Calculated properties

| formula | space group | system | theory | result |
|---|---|---|---|---|
| LiSr₃OsO₆ | #167 | - | DFT-r2SCAN | Cv (T = 50 K) 41 J/(mol K); Cv (T = 100 K) 110 J/(mol K); Cv (T = 200 K) 190 J/(mol K); Cv (T = 298 K) 227 J/(mol K); Cv (T = 600 K) 260 J/(mol K); Cv (T = 1000 K) 270 J/(mol K) |
| Y2RhPd | Pmc21 | - | DFT-r2SCAN | formation energy relative to the convex hull 20 meV/atom; atomisation energy per atom 5.32 eV atom⁻¹; DOS at the Fermi level 0.58 per eV per atom; Sommerfeld parameter γ from the bare DOS at E_F 5.44 mJ/(mol K²); D_calc 7.43 g/cm3 |
| lithium europium tetraphosphate (LiEuP4O12) | #15 | - | DFT-r2SCAN | Cv (T = 50 K) 47 J/(mol K); Cv (T = 100 K) 113 J/(mol K); Cv (T = 200 K) 216 J/(mol K); Cv (T = 298 K) 281 J/(mol K); Cv (T = 600 K) 380 J/(mol K); Cv (T = 1000 K) 419 J/(mol K) |
| CoPtSi | #129 | - | PBEsol+DMFT | electronic specific heat coefficient C_el/T 7.710 mJ/(mol K²) |
| Cu(CO)(PF6) | P213 | - | a learned potential, harmonic, on a structure that the potential relaxed and DFT didn't | upper-to-lower edge frequency ratio of the lowest phonon band gap (machine-learning potential, 1 if no gap) 1.32; ZPE (MLIP) 79.0 meV/atom; vibrational entropy at 298 K from a machine-learning potential 253 J/(mol K) |
| MgSe₂ | #58 | - | DFT-r2SCAN | Cv (T = 50 K) 23.1 J/(mol K); Cv (T = 100 K) 47.1 J/(mol K); Cv (T = 200 K) 65.1 J/(mol K); Cv (T = 298 K) 70.2 J/(mol K); Cv (T = 600 K) 73.5 J/(mol K); Cv (T = 1000 K) 74.4 J/(mol K) |
| V₂CoGa | #123 | - | DFT-r2SCAN | formation energy relative to the convex hull 67 meV/atom; atomisation energy per atom 4.46 eV atom⁻¹; DOS at the Fermi level 0.81 per eV per atom; Sommerfeld parameter γ from the bare DOS at E_F 7.68 mJ/(mol K²); D_calc 7.52 g/cm3 |
| RhNiCu₂ | #166 | (112̄0) slab, 3.9 Å film | PBEsol+DMFT | electronic specific heat coefficient C_el/T 23.084 mJ/(mol K²) |
| Pu₄Fe₃Al₁₆ | #123 | - | DFT-r2SCAN | formation energy relative to the convex hull 19 meV/atom; atomisation energy per atom 4.02 eV atom⁻¹; DOS at the Fermi level 0.54 per eV per atom; Sommerfeld parameter γ from the bare DOS at E_F 29.2 mJ/(mol K²); D_calc 6.41 g/cm3; formation enthalpy with spin-orbit coupling -0.357 eV atom⁻¹ |
| Ca₃NiAu | #12 | - | DFT-r2SCAN | formation energy relative to the convex hull 61 meV/atom; atomisation energy per atom 3.24 eV atom⁻¹; DOS at the Fermi level 0.66 per eV per atom; Sommerfeld parameter γ from the bare DOS at E_F 7.80 mJ/(mol K²); D_calc 4.73 g/cm3; formation enthalpy with spin-orbit coupling -0.382 eV atom⁻¹ |
| CoPdNi₃ | #8 | - | PBEsol+DMFT | electronic specific heat coefficient C_el/T 130.25 mJ/(mol K²) |
| PdRh₂Se₄ | #227 | - | DFT-r2SCAN | formation energy relative to the convex hull 2 meV/atom; atomisation energy per atom 4.06 eV atom⁻¹; DOS at the Fermi level 0.46 per eV per atom; Sommerfeld parameter γ from the bare DOS at E_F 7.56 mJ/(mol K²); D_calc 7.42 g/cm3 |